[r2SCAN meta-GGA] tetragonal MgNi2Zn (I4/mmm): electrons per atom (filled shells, Ni 3d) = 9.1, band centre from the Fermi level (filled shells, Ni 3d) = -1.71 eV, electrons per atom (filled shells, Zn 3d) = 10, band centre from the Fermi level (filled shells, Zn 3d) = -7.26 eV
[r²SCAN+rVV10] orthorhombic La4NiTe3 (Cmmm): electrons per atom (filled shells, Te 5s) = 1.6, band centre from the Fermi level (filled shells, Te 5s) = -11.79 eV, electrons per atom (filled shells, Te 5p) = 4.4, band centre from the Fermi level (filled shells, Te 5p) = -3.57 eV
[r²SCAN+U] rhombohedral Na2TlCeBr6 (R3): electrons per atom (filled shells, Tl 6s) = 2.0, band centre from the valence band top (filled shells, Tl 6s) = -3.99 eV, electrons per atom (filled shells, Tl 6p) = 0.7, electrons per atom (filled shells, Ce 5d) = 1.6, electrons per atom (filled shells, Ce 4f) = 1.2, band centre from the valence band top (filled shells, Ce 4f) = -0.12 eV
[r2SCAN meta-GGA] Ni6PdPt3 (P21/m): electrons per atom (filled shells, Ni 3d) = 8.7, band centre from the Fermi level (filled shells, Ni 3d) = -2.17 eV, electrons per atom (filled shells, Pd 4d) = 9.3, band centre from the Fermi level (filled shells, Pd 4d) = -3.29 eV, electrons per atom (filled shells, Pt 5d) = 9.0, band centre from the Fermi level (filled shells, Pt 5d) = -3.75 eV